{"formula": "BaPbZrSnO6", "sg": "P4mm", "xc": "SevenNet-0 (machine-learned potential)", "unit cell volume (Z = 1) [Å³]": 148.4, "volume per atom [Å³]": 14.84}
{"formula": "BiSbS3", "sg": "C2/m, monoclinic", "xc": "HSE06+D3", "unit cell volume (Z = 4) [Å³]": 522.6}
{"formula": "CoMo6", "sg": "I4/mmm, tetragonal", "xc": "r²SCAN", "conventional cell volume (Z = 2) [Å³]": 211.2}
{"formula": "NbTiSi4", "sg": "F222, orthorhombic", "xc": "PET-MAD-S 1.6 (machine-learned potential)", "unit cell volume [Å³]": 341.0, "number of atoms in the cell": 24, "volume per atom [Å³]": 14.21}